Calculated properties

We ran rVV10 on GaI₂ (space group C2/m) and found that its average nearest-neighbor distance for iodine atoms is 2.660 angstrom.